{"formula": "Zr2Zn16In", "sg": "R3m", "xc": "DFT (r2SCAN)", "imaginary part of the interband dielectric function at 0.5 eV": 47, "imaginary part of the interband dielectric function at 0.75 eV": 42, "imaginary part of the interband dielectric function at 1 eV": 32, "imaginary part of the interband dielectric function at 1.25 eV": 29, "imaginary part of the interband dielectric function at 1.5 eV": 29, "imaginary part of the interband dielectric function at 2 eV": 31}
{"formula": "Nb4GeC2As", "sg": "P-6m2", "xc": "DFT (r2SCAN)", "imaginary part of the interband dielectric function at 0.5 eV": 43, "imaginary part of the interband dielectric function at 0.75 eV": 29, "imaginary part of the interband dielectric function at 1 eV": 37, "imaginary part of the interband dielectric function at 1.25 eV": 36, "imaginary part of the interband dielectric function at 1.5 eV": 32, "imaginary part of the interband dielectric function at 2 eV": 18}
{"formula": "NbMnP", "sg": "P-62m", "xc": "DFT (r2SCAN)", "imaginary part of the interband dielectric function at 0.5 eV": 86, "imaginary part of the interband dielectric function at 0.75 eV": 52, "imaginary part of the interband dielectric function at 1 eV": 44, "imaginary part of the interband dielectric function at 1.25 eV": 36, "imaginary part of the interband dielectric function at 1.5 eV": 31, "imaginary part of the interband dielectric function at 2 eV": 25}
{"formula": "Sc8PSe4S3", "sg": "R-3m", "xc": "DFT (r2SCAN)", "imaginary part of the interband dielectric function at 3 eV": 3.1, "imaginary part of the interband dielectric function at 5 eV": 8.4}
{"formula": "BaPt2GeBi", "sg": "P2_1/m", "xc": "DFT (r2SCAN)", "imaginary part of the interband dielectric function at 0.5 eV": 48, "imaginary part of the interband dielectric function at 0.75 eV": 31, "imaginary part of the interband dielectric function at 1 eV": 27, "imaginary part of the interband dielectric function at 1.25 eV": 25, "imaginary part of the interband dielectric function at 1.5 eV": 19, "imaginary part of the interband dielectric function at 2 eV": 16}
{"formula": "lanthanum carbide (LaC2)", "sg": "C2/c", "xc": "DFT (r2SCAN)", "imaginary part of the interband dielectric function at 3 eV": 1.9, "imaginary part of the interband dielectric function at 5 eV": 2.1}
{"formula": "TaGe", "sg": "Immm", "xc": "DFT (r2SCAN)", "imaginary part of the interband dielectric function at 0.5 eV": 39, "imaginary part of the interband dielectric function at 0.75 eV": 35, "imaginary part of the interband dielectric function at 1 eV": 30, "imaginary part of the interband dielectric function at 1.25 eV": 27, "imaginary part of the interband dielectric function at 1.5 eV": 25, "imaginary part of the interband dielectric function at 2 eV": 23}
{"formula": "MgNi5Ga4", "sg": "P4/mmm", "xc": "DFT (r2SCAN)", "imaginary part of the interband dielectric function at 0.5 eV": 49, "imaginary part of the interband dielectric function at 0.75 eV": 18, "imaginary part of the interband dielectric function at 1 eV": 8.5, "imaginary part of the interband dielectric function at 1.25 eV": 7.5, "imaginary part of the interband dielectric function at 1.5 eV": 7.6, "imaginary part of the interband dielectric function at 2 eV": 9.1}
{"formula": "Ni2PdZn4", "sg": "I4/mmm", "xc": "DFT (r2SCAN)", "imaginary part of the interband dielectric function at 3 eV": 9.7, "imaginary part of the interband dielectric function at 5 eV": 5.9}
{"formula": "Cu3AgZn2", "sg": "C2/m", "xc": "DFT (r2SCAN)", "imaginary part of the interband dielectric function at 3 eV": 8.7, "imaginary part of the interband dielectric function at 5 eV": 4.6}
{"formula": "LaPdAl", "sg": "P-62m", "xc": "DFT (r2SCAN)", "imaginary part of the interband dielectric function at 0.5 eV": 71, "imaginary part of the interband dielectric function at 0.75 eV": 49, "imaginary part of the interband dielectric function at 1 eV": 33, "imaginary part of the interband dielectric function at 1.25 eV": 28, "imaginary part of the interband dielectric function at 1.5 eV": 24, "imaginary part of the interband dielectric function at 2 eV": 19}
{"formula": "Y3RhCu2", "sg": "P-3m1", "xc": "DFT (r2SCAN)", "imaginary part of the interband dielectric function at 0.5 eV": 55, "imaginary part of the interband dielectric function at 0.75 eV": 35, "imaginary part of the interband dielectric function at 1 eV": 19, "imaginary part of the interband dielectric function at 1.25 eV": 14, "imaginary part of the interband dielectric function at 1.5 eV": 11, "imaginary part of the interband dielectric function at 2 eV": 8.1}
{"formula": "Hf6In2N", "sg": "Fm-3m", "xc": "DFT (r2SCAN)", "imaginary part of the interband dielectric function at 0.5 eV": 52, "imaginary part of the interband dielectric function at 0.75 eV": 61, "imaginary part of the interband dielectric function at 1 eV": 36, "imaginary part of the interband dielectric function at 1.25 eV": 27, "imaginary part of the interband dielectric function at 1.5 eV": 31, "imaginary part of the interband dielectric function at 2 eV": 17}
{"formula": "W2Zn9Ga3", "sg": "P-3m1", "xc": "DFT (r2SCAN)", "imaginary part of the interband dielectric function at 0.5 eV": 33, "imaginary part of the interband dielectric function at 0.75 eV": 13, "imaginary part of the interband dielectric function at 1 eV": 7.9, "imaginary part of the interband dielectric function at 1.25 eV": 6.5, "imaginary part of the interband dielectric function at 1.5 eV": 11, "imaginary part of the interband dielectric function at 2 eV": 11}
{"formula": "HfZr2Ru5B2", "sg": "P4/mbm", "xc": "DFT (r2SCAN)", "imaginary part of the interband dielectric function at 0.5 eV": 38, "imaginary part of the interband dielectric function at 0.75 eV": 39, "imaginary part of the interband dielectric function at 1 eV": 23, "imaginary part of the interband dielectric function at 1.25 eV": 19, "imaginary part of the interband dielectric function at 1.5 eV": 16, "imaginary part of the interband dielectric function at 2 eV": 19}
{"formula": "PdGa2Sn", "sg": "P21/m", "xc": "DFT (r2SCAN)", "imaginary part of the interband dielectric function at 0.5 eV": 72, "imaginary part of the interband dielectric function at 0.75 eV": 62, "imaginary part of the interband dielectric function at 1 eV": 57, "imaginary part of the interband dielectric function at 1.25 eV": 47, "imaginary part of the interband dielectric function at 1.5 eV": 41, "imaginary part of the interband dielectric function at 2 eV": 30}
{"formula": "BaMgCuGe2", "sg": "I-4m2", "xc": "DFT (r2SCAN)", "imaginary part of the interband dielectric function at 3 eV": 11, "imaginary part of the interband dielectric function at 5 eV": 8.4}
{"formula": "FeRh2Pt", "sg": "I-4m2", "xc": "DFT (r2SCAN)", "imaginary part of the interband dielectric function at 3 eV": 19, "imaginary part of the interband dielectric function at 5 eV": 5.4}
{"formula": "Co2ZrGa Heusler alloy", "xc": "DFT (r2SCAN)", "imaginary part of the interband dielectric function at 3 eV": 19, "imaginary part of the interband dielectric function at 5 eV": 10}
{"formula": "TbRhIn5", "sg": "P4/mmm", "xc": "DFT (r2SCAN)", "imaginary part of the interband dielectric function at 0.5 eV": 33, "imaginary part of the interband dielectric function at 0.75 eV": 32, "imaginary part of the interband dielectric function at 1 eV": 29, "imaginary part of the interband dielectric function at 1.25 eV": 24, "imaginary part of the interband dielectric function at 1.5 eV": 25, "imaginary part of the interband dielectric function at 2 eV": 25}
{"formula": "SrCaMg4Pt2", "sg": "Amm2", "xc": "DFT (r2SCAN)", "imaginary part of the interband dielectric function at 0.5 eV": 78, "imaginary part of the interband dielectric function at 0.75 eV": 44, "imaginary part of the interband dielectric function at 1 eV": 27, "imaginary part of the interband dielectric function at 1.25 eV": 21, "imaginary part of the interband dielectric function at 1.5 eV": 16, "imaginary part of the interband dielectric function at 2 eV": 9.4}
{"formula": "La4ON3", "sg": "Cmmm", "xc": "DFT (r2SCAN)", "imaginary part of the interband dielectric function at 3 eV": 3.0, "imaginary part of the interband dielectric function at 5 eV": 4.4}
{"formula": "Sc3TeS", "sg": "P2_1/m", "xc": "DFT (r2SCAN)", "imaginary part of the interband dielectric function at 3 eV": 7.0, "imaginary part of the interband dielectric function at 5 eV": 6.9}
{"formula": "nickel monogermanide (NiGe)", "sg": "P4/nmm", "xc": "DFT (r2SCAN)", "imaginary part of the interband dielectric function at 0.5 eV": 19, "imaginary part of the interband dielectric function at 0.75 eV": 26, "imaginary part of the interband dielectric function at 1 eV": 29, "imaginary part of the interband dielectric function at 1.25 eV": 27, "imaginary part of the interband dielectric function at 1.5 eV": 23, "imaginary part of the interband dielectric function at 2 eV": 25}
{"formula": "Mg3Hf2Zr2", "sg": "Cmmm", "xc": "DFT (r2SCAN)", "imaginary part of the interband dielectric function at 0.5 eV": 47, "imaginary part of the interband dielectric function at 0.75 eV": 52, "imaginary part of the interband dielectric function at 1 eV": 43, "imaginary part of the interband dielectric function at 1.25 eV": 44, "imaginary part of the interband dielectric function at 1.5 eV": 45, "imaginary part of the interband dielectric function at 2 eV": 30}
{"formula": "PtZn2Ga", "sg": "C2/m", "xc": "DFT (r2SCAN)", "imaginary part of the interband dielectric function at 0.5 eV": 29, "imaginary part of the interband dielectric function at 0.75 eV": 20, "imaginary part of the interband dielectric function at 1 eV": 22, "imaginary part of the interband dielectric function at 1.25 eV": 23, "imaginary part of the interband dielectric function at 1.5 eV": 18, "imaginary part of the interband dielectric function at 2 eV": 18}
{"formula": "Pd12AlSb3", "sg": "P4/mmm", "xc": "DFT (r2SCAN)", "imaginary part of the interband dielectric function at 0.5 eV": 38, "imaginary part of the interband dielectric function at 0.75 eV": 31, "imaginary part of the interband dielectric function at 1 eV": 39, "imaginary part of the interband dielectric function at 1.25 eV": 37, "imaginary part of the interband dielectric function at 1.5 eV": 40, "imaginary part of the interband dielectric function at 2 eV": 33}
{"formula": "Y4BiSeS2", "sg": "P2/m", "xc": "DFT (r2SCAN)", "imaginary part of the interband dielectric function at 3 eV": 7.0, "imaginary part of the interband dielectric function at 5 eV": 6.3}
{"formula": "TaNiAs", "sg": "Pnma", "xc": "DFT (r2SCAN)", "imaginary part of the interband dielectric function at 0.5 eV": 78, "imaginary part of the interband dielectric function at 0.75 eV": 53, "imaginary part of the interband dielectric function at 1 eV": 37, "imaginary part of the interband dielectric function at 1.25 eV": 32, "imaginary part of the interband dielectric function at 1.5 eV": 23, "imaginary part of the interband dielectric function at 2 eV": 19}
{"formula": "Chevrel-phase AgMo6Se8", "xc": "DFT (r2SCAN)", "imaginary part of the interband dielectric function at 0.5 eV": 27, "imaginary part of the interband dielectric function at 0.75 eV": 10, "imaginary part of the interband dielectric function at 1 eV": 5.5, "imaginary part of the interband dielectric function at 1.25 eV": 5.0, "imaginary part of the interband dielectric function at 1.5 eV": 3.5, "imaginary part of the interband dielectric function at 2 eV": 11}
{"formula": "CaCu6Al5", "sg": "Fddd", "xc": "DFT (r2SCAN)", "imaginary part of the interband dielectric function at 3 eV": 15, "imaginary part of the interband dielectric function at 5 eV": 5.9}
{"formula": "Sr2Cu4Ga3Sn", "sg": "P-4m2", "xc": "DFT (r2SCAN)", "imaginary part of the interband dielectric function at 0.5 eV": 81, "imaginary part of the interband dielectric function at 0.75 eV": 55, "imaginary part of the interband dielectric function at 1 eV": 28, "imaginary part of the interband dielectric function at 1.25 eV": 26, "imaginary part of the interband dielectric function at 1.5 eV": 33, "imaginary part of the interband dielectric function at 2 eV": 13}